Simulation summary

Compound & Case & Method & Mean surface excess energy per unit area [J/m²] & Mean surface stress (fxx + fyy)/2 (tension positive) [N/m] \\
\hline
MgCu4Sn-type LaMgNi4 (111) & terminated by a half layer of Mg over Ni and, on the other side, terminated by a half layer of Mg over 3 Ni & r²SCAN & 1.50 & 1.4 \\